Calculations on CH3SCl3 in P-1 with r2SCAN+D4 yield a total magnetic moment per formula unit of 0.00 μB.